orthorhombic ZnHoCsTe3 (Cmcm) was studied in revPBE, where its unit cell volume (Z = 4) equals 947.3 Å³.
Zr6CrAs2 (P-62m) was studied in DFT-r2SCAN, where its unit cell volume (9 atoms) equals 180.0 Å³.
orthorhombic SnAu2BaS4 (I222) was studied in DFT-PBEsol, where its unit cell volume equals 406.5 Å³ and its number of formula units Z equals 2.
hexagonal Sn8GaAlIn2P4 (P-6m2) was studied in DFT-PBE, where its unit cell volume equals 396.2 Å³ and its number of formula units Z equals 1.
cubic Ac3KGeTe3 (I4_132) was studied in r²SCAN+rVV10, where its unit cell volume (64 atoms) equals 2429 Å³ and its volume per atom equals 37.95 Å³.
Within r²SCAN+rVV10, LiSrIn4 (Immm) is found to have a unit cell volume (Z = 2) of 320.5 Å³.
Within DFT-PBEsol, K2NaAlF6 (Fm-3m) is found to have a unit cell volume (Z = 4) of 537.5 Å³.
monoclinic AlCd4Ir4B (C2/m) was studied in DFT-PBEsol, where its unit cell volume (Z = 2) equals 325.1 Å³.
hexagonal Zr3Sc (P-6m2) was studied in HISS+SOC, where its unit cell volume (4 atoms) equals 96.36 Å³.
Within HISS+SOC, wurtzite-kesterite SnZnAg2S4 is found to have a unit cell volume of 368.4 Å³, a number of formula units Z of 2 and a volume per atom of 23.03 Å³.
W2GaC (R3m) was studied in DFT-r2SCAN, where its unit cell volume (hexagonal axes, 12 atoms) equals 157.0 Å³ and its volume per atom equals 13.09 Å³.
tetragonal AlCo2AgTe4 (I-42m) was studied in DFT (LDA) (remark: not the ground state; doubtful), where its unit cell volume equals 403.8 Å³, its number of atoms in the cell equals 16 and its volume per atom equals 25.24 Å³.
Within DFT-PBEsol, trigonal Zn2BeS3 (P3m1) is found to have a unit cell volume (6 atoms) of 105.3 Å³.
Within r²SCAN+rVV10, tetragonal NiCuRh8 (P4/mmm) is found to have a unit cell volume (Z = 1) of 131.6 Å³ and a volume per atom of 13.16 Å³.
Within DFT-PBE, zinc-blende CdSe (F-43m) is found to have a unit cell volume of 239.2 Å³, a number of formula units Z of 4 and a volume per atom of 29.90 Å³.
Within vdW-DF-cx, cubic Rb2TeBr6 is found to have a unit cell volume of 1244 Å³ and a number of formula units Z of 4.
rhombohedral Zn3Sr4 (R-3m) was studied in DFT-r2SCAN, where its unit cell volume (hexagonal axes) equals 708.1 Å³, its number of atoms in the cell equals 21 and its volume per atom equals 33.72 Å³.
triclinic NbYO4 (P-1) was studied in SevenNet-0 (machine-learned potential), where its unit cell volume (24 atoms) equals 310.1 Å³.
Within DFT-r2SCAN, Sr3PBr3 (Pm-3m) is found to have a unit cell volume of 238.2 Å³ and a number of atoms in the cell of 7.
monoclinic Ir10NbZr (C2/m) was studied in SCAN+rVV10, where its unit cell volume equals 343.5 Å³ and its number of formula units Z equals 2.
anti-Th3P4-type Bi3Gd4 was studied in r²SCAN+rVV10, where its unit cell volume (Z = 4) equals 834.7 Å³.
Within r²SCAN+rVV10, Heusler InCu2La is found to have a unit cell volume of 316.5 Å³ and a number of formula units Z of 4.
monoclinic CrO5As (Cc) was studied in DFT-r2SCAN, where its unit cell volume equals 398.2 Å³ and its number of atoms in the cell equals 28.
Within DFT-r2SCAN, CsUVO6 (P21/c) is found to have a unit cell volume of 635.0 Å³, a number of formula units Z of 4 and a volume per atom of 17.64 Å³.
Within DFT-PBE, rhombohedral MnNaCl3 (R-3) is found to have a unit cell volume (hexagonal axes, 30 atoms) of 719.4 Å³ and a volume per atom of 23.98 Å³.
Cs6Br5Cl (C2/m) was studied in r²SCAN+rVV10, where its unit cell volume (24 atoms) equals 1107 Å³.
Al3O4F (Cmcm) was studied in DFT-r2SCAN, where its unit cell volume equals 324.5 Å³, its number of atoms in the cell equals 32 and its volume per atom equals 10.14 Å³.
tetragonal Hg3SeTe2 (I-4m2) was studied in DFT (LDA), where its unit cell volume equals 382.5 Å³, its number of atoms in the cell equals 12 and its volume per atom equals 31.88 Å³.
Within DFT-PBE, cubic AlLaO3 is found to have a unit cell volume (5 atoms) of 55.72 Å³ and a volume per atom of 11.14 Å³.
Within r²SCAN+U, monoclinic Cr3O2F4 (P2_1/c) is found to have a unit cell volume (18 atoms) of 200.9 Å³.
Within SevenNet-0+D3(BJ) (machine-learned potential), hexagonal GaN is found to have a unit cell volume of 46.09 Å³ and a number of atoms in the cell of 4.
cubic Cu5Sr (F-43m) was studied in PET-OMAD-S (machine-learned potential), where its unit cell volume (24 atoms) equals 357.7 Å³.